* Ta15Ru intermetallic (space group No. 221), pressurized to 5 GPa: DFT (r2SCAN) length of lattice vector a 6.525 Å, density 16.83 g/cm³, mean nearest-neighbour (NN) spacing 2.803 Å, d_min(Ru–first shell) 2.781 Å, longest center-to-vertex distance in the Ru coordination polyhedron 2.781 Å, volumetric change -2.243 %